Compound & Symmetry & Method & Remark & Result \\
\hline
IrWO5 & I4mm & DFT-r2SCAN & another spin order may be lower & total spin moment 2.40 μB per formula unit \\
manganese phosphorus trisulfide & C2/m & AM05 & it relaxed far from the starting structure; in its own antiferromagnetic order & total magnetic moment 0.00 μB/formula unit \\